Sc₄AsSe₄ (I4/m) was studied in GGA-PBEsol, where its cell volume equals 386.5 Å³, its number of formula units Z equals 2 and its volume per atom equals 21.47 Å³.
Within GGA-PBEsol, PdV₈ (I4/mmm) is found to have a cell volume of 235.6 Å³, a number of formula units Z of 2 and a volume per atom of 13.09 Å³.